First-principles data

Task: estimate the DFT-r2SCAN result for tetragonal BaIn2Al2 (P4/nmm).
Answer: imaginary dielectric function ε_2 (interband only) at 0.5 eV 29, imaginary dielectric function ε_2 (interband only) at 0.75 eV 27, imaginary dielectric function ε_2 (interband only) at 1 eV 20, imaginary dielectric function ε_2 (interband only) at 1.25 eV 23, imaginary dielectric function ε_2 (interband only) at 1.5 eV 25 and imaginary dielectric function ε_2 (interband only) at 2 eV 30

Q: What does DFT (LDA) give for Hf substituting for Hg in Cu2HgSiS4 (Pmn21) (1 in 4) (remark: doubtful: it includes the strain energy of another functional's geometry)?
A: The substitution energy is -0.78 eV.

Q: What does PET-OMat-S (machine-learned potential) give for tetragonal Lu2MoO6 (I-42m)?
A: The lowest zone-center optical phonon frequency (negative if imaginary) is 76.50 cm⁻¹.

Q: What does DFT-HSE06 give for the CuBr (110)/AlGaAs2 (100) [zincblende (110)] heterointerface (remark: not checked against measurements)?
A: The ΔE_v (CuBr relative to AlGaAs2) is -0.60 eV and the ΔE_c (CuBr relative to AlGaAs2) is -0.18 eV.

Task: estimate the r2SCAN+SOC result for tetragonal Mo4Cr5 (I4/mmm).
Answer: magnetocrystalline anisotropy coefficient -0.27 MJ/m³ and magnetic anisotropy energy (MAE) -0.043 meV per magnetic atom

Q: What does r2SCAN+SOC give for electrons in Ba4SnF10 (I4/m)?
A: The S (300 K, doping 1e+18 cm⁻³) is -617 uV/K, the S (300 K, doping 1e+19 cm⁻³) is -420 uV/K, the S (300 K, doping 1e+20 cm⁻³) is -231 uV/K and the S (300 K, doping 1e+21 cm⁻³) is -85 uV/K.

Task: estimate the r2SCAN (on a learned potential's structures, which DFT didn't relax again where its forces were small, with any size correction from that potential's own relaxations) result for orthorhombic lanthanum gallate (Pnma) (remark: here with no correction for the supercell's size).
Answer: O vacancy migration barrier along the lowest-energy path 0.31 eV

Q: What does r2SCAN+rVV10 with HSE06 band edges give for PtSe2 on WSi2N4 (remark: this method failed a lab check: barrier for holes)?
A: The ΔE_v (WSi2N4 relative to PtSe2) is 0.126 eV.

Q: What does DFT-r2SCAN give for tetragonal FePt4ZnGa2 (P4/mmm)?
A: The Fermi-level density of states g(E_F) in the presence of SOC is 0.28 per eV per atom.

Q: What does DFT-HSE06 give for orthorhombic Na3Gd(CO3)3 (Ama2)?
A: The calculated energy band gap is 6.76 eV.

Q: What does DFT-r2SCAN give for cubic ScRuCuGa (F-43m)?
A: The intensity reflection coefficient at 450 nm is 47 %, the intensity reflection coefficient at 550 nm is 45 %, the intensity reflection coefficient at 633 nm is 41 % and the intensity reflection coefficient at 650 nm is 42 %.

Q: What does DFT-r2SCAN give for IrPdIn2 (P4/mmm)?
A: The heat of formation is -0.36 eV atom⁻¹.

Q: What does DFT-r2SCAN give for Ti2TaC3 (C2/c)?
A: The magnetic moment per atom is 0.00 Bohr magnetons per atom.

Q: What does r2SCAN+rVV10 give for Na2ZnBr4 (Pnma) (at 300 K)?
A: The lattice thermal conductivity is 0.74 W m-1 K-1, the lattice thermal conductivity without isotope scattering is 0.74 W m-1 K-1, the lattice thermal conductivity at a grain size of 100 nm is 0.63 W m-1 K-1, the lattice thermal diffusivity (D_lat) is 0.53 mm²/s, the C_V is 1.40 MJ/(m³ K) and the specific-heat-weighted anharmonic phonon linewidth in percent of frequency is 6.1.

Task: estimate the DFT-r2SCAN result for La2ZnAs4 (I-4m2).
Answer: Bader partial charge averaged over La sites 1.63 e, Bader partial charge averaged over Zn sites 0.40 e and Bader partial charge averaged over As sites -0.91 e

Q: What does DFT-r2SCAN give for orthorhombic Na3HfF8 (Cmcm)?
A: The electric field gradient V_zz at Hf is -5.96 ×10²¹ V/m², the Hf quadrupolar asymmetry parameter η_Q is 0.38, the Hf quadrupolar coupling constant C_Q (absolute value) is 486 MHz and the maximum hafnium nuclear quadrupole resonance (NQR) frequency is 103 MHz.

Q: What does DFT-r2SCAN give for LaNi3Al9 (R32)?
A: The abs. cross section per particle volume (small sphere in water, 400–700 nm) is 9.4 μm²/μm³ and the abs. cross section per particle volume (small sphere in water, 700–1350 nm) is 3.8 μm²/μm³.

Q: What does DFT-r2SCAN give for rhombohedral Y4Ru2Ag (R-3m)?
A: The optical dielectric constant (real part, 633 nm) is -3.5 and the absorptive part ε_2 of the complex permittivity for 633 nm light is 21.

Task: estimate the r2SCAN+rVV10 shifted to the HSE06 gap result for triclinic RbPuGe2Br8 (P-1).
Answer: long-wavelength index of refraction 1.89, clamped-ion dielectric permittivity ε(∞) 3.58, real part of the complex refractive index at 589 nm 1.94, zero-frequency electronic birefringence Δn(0) 0.117, birefringence Δn at 589 nm 0.138 and Abbe value 24

Task: estimate the r2SCAN with HSE06 band edges result for ZrO2 with a largely disordered Al3Mg metal gate, interfacial oxygen 7 nm⁻² (remark: a learned potential made the glass; doubtful).
Answer: hole injection barrier 4.499 eV

Task: estimate the DFT-r2SCAN result for trigonal Zr10GeBi6 (P-31m).
Answer: average volume per atom 23.0 Å³ per atom

Task: estimate the HISS result for the orthorhombic zinc metasilicate (010) surface (Pnc2) (film thickness 14.4 Å).
Answer: surface IP 8.49 eV

Task: estimate the r2SCAN+SOC result for orthorhombic CoIr5 (Cmmm).
Answer: magnetocrystalline anisotropy coefficient 3.18 MJ/m³ and magnetic anisotropy energy (MAE) 1.6 meV per magnetic atom

Q: What does DFT-r2SCAN give for MgZnGa2Al2O8 (Imm2) (-0.5% biaxial strain in the (001) plane)?
A: The average volume per atom is 9.9 Å³ per atom.